Computed values

r2SCAN+rVV10 shifted to the HSE06 gap gives CaZnAsBr (R-3m) an index of refraction at 589 nm for light polarized perpendicular to the c-axis of 2.91 and a refractive index along the c axis at 589 nm of 2.64.